formula; symmetry; case; method; remark; result; experiment
barium palladium rhodium oxide (BaPdRhO₆); P312; -; r2SCAN; -; "antiferromagnetic ordering temperature 79 K; T_MFA 102 K; Weiss constant θ 52 K; magnon bandwidth W 24 meV; maximum spin-wave velocity 4.9 km s⁻¹; minimum magnon velocity v_min 3.8 km s⁻¹"; -
La₃CuAu₂ intermetallic; Cmmm; -; r2SCAN; -; "reflectance at 450 nm 44 %; reflectance at 550 nm 66 %; reflectance at 633 nm 55 %; reflectance at 650 nm 55 %"; -
Sr₂Li₂CoO₂S₂; I4/mmm; uniaxially strained by -0.75% along [001]; PBEsol; without LO-TO splitting; highest-frequency Γ mode without LO–TO splitting 563 cm-1; -
CaPbSeO6; P312; -; TASK; -; me* 0.55 m_e; -
magnesium mercury telluride (MgHg₂Te₃); Cc; CB electrons; HSE06 + SOC; -; "maximum power factor per unit relaxation time (PF/τ) at room temperature 1.0 ×10¹⁰ W/(m K² s); maximum power factor per unit relaxation time (PF/τ) at 600 K 2.9 ×10¹⁰ W/(m K² s); maximum power factor per unit relaxation time (PF/τ) at 900 K 5.2 ×10¹⁰ W/(m K² s)"; -
HfNbSi₂O₇; C2; -; PBEsol; -; electronic DOS in a window of about ±0.4 eV centered on the Fermi energy 0.308 states/eV per atom; -
lanthanum vanadium oxide (LaVO₄); I4₁/a; -; r2SCAN; -; "E_above_hull 18 meV/atom; energy of cohesion 6.60 eV/atom; ρ 5.22 g cm⁻³"; -
MgHf3N4; Pm-3m; -; r2SCAN; -; 300 K resistivity of 8-nm-wide square nanowires calculated with the r²SCAN functional 24.6 μΩ cm; -
Mg₅PdAg₄ intermetallic; P4/mmm; -; r2SCAN; -; "EPC constant λ 0.24; percentage of the electron-phonon coupling constant λ from the three lowest branches 19 %; superconducting transition temperature 0.00 K; Tc (anisotropic) 0.00 K; phonon-enhanced Sommerfeld coefficient 8.6 mJ/(K² mol of formula units); N(EF) for both spins 0.29 per eV per atom"; -
EuTi(PO₄)₂; C2; -; r2SCAN; -; "shortest P–O distance 1.52 Å; shortest Ti–O distance 1.89 Å; shortest Eu–O distance 2.51 Å"; -
Ra2HgO2I2; C2/m; -; r²SCAN+rVV10; -; "shortest Hg–O distance 2.01 Å; shortest Ra–O distance 2.68 Å; shortest Hg–I distance 3.59 Å"; -
YPd15Bi4; P4/mmm; -; r2SCAN; -; "Y 4d electron count per atom (filled states) 1.9; centre of gravity of the occupied Y 4d states with respect to the Fermi energy -3.09 eV; Pd 4d electron count per atom (filled states) 9.3; centre of gravity of the occupied Pd 4d states with respect to the Fermi energy -2.92 eV; Bi 6s electron count per atom (filled states) 1.7; centre of gravity of the occupied Bi 6s states with respect to the Fermi energy -11.54 eV"; -
FeNiRh2Pt; P21/m; -; r2SCAN; -; "average QTAIM atomic volume of Fe 10.1 Å^3; average QTAIM atomic volume of Ni 10.7 Å^3; average QTAIM atomic volume of Rh 14.6 Å^3; average QTAIM atomic volume of Pt 16.6 Å^3"; -
CaAu4ZnIn2; R-3m; -; r2SCAN; -; "Ca 3d projected DOS at the Fermi level (states/eV per Ca atom) 0.32; Au 5d projected DOS at the Fermi level (states/eV per Au atom) 0.066; Zn 3d projected DOS at the Fermi level (states/eV per Zn atom) 0.005; In 5s projected DOS at the Fermi level (states/eV per In atom) 0.098; In 5p projected DOS at the Fermi level (states/eV per In atom) 0.44"; -
beta-GaS; P63/mmc; -; HSE06+D3; -; calculated VBM–CBM gap 2.18 eV; band gap = 2.4 eV (approximate)
cesium silver cadmium telluride (CsAgCdTe₂); I4̄m2; -; BLYP; doubtful: it includes the strain energy of another functional's geometry; heat of formation -0.61 eV/atom; -